According to DFT (PBEsol), CrFeIr2 (space group Pmmm) (+3% biaxial strain parallel to (001)) (remark: doubtful) has a maximum distance from Cr to its first-shell neighbors of 2.729 Å and a strain along the (001) plane normal of -1.203 %.